| Formula | Space group | Functional | Wavelength at the reflectance minimum [nm] | Reflectance at the local minimum of the reflection spectrum [%] |
|---|---|---|---|---|
| Pd4MgSr2As3 | P-4m2, no. 115 | r2SCAN | 420 | 29 |